Computed values

Sr₂IrSi₃ (Fmmm) by r²SCAN -> position of the reflectivity dip 510 nm, reflectance at the dip 30 %
V₂Al₂Zn (P1̄) by PET-OMat-S (machine-learned potential) -> mean atomic volume 14.5 Å^3/atom
Nb₃WAl₂C₂ (P3m1) by HSE12s -> calculated band gap 0.00 eV
Sr₆YGa(BO₃)₆ (R3̄), hole carriers by r2SCAN + SOC (remark: The holes are so heavy that they may hop rather than move in bands, which the calculation assumes) -> S at carrier concentration 1e+18 cm⁻³ and T = 300 K 816 uV/K, S at carrier concentration 1e+19 cm⁻³ and T = 300 K 618 uV/K, S at carrier concentration 1e+20 cm⁻³ and T = 300 K 419 uV/K, S at carrier concentration 1e+21 cm⁻³ and T = 300 K 223 uV/K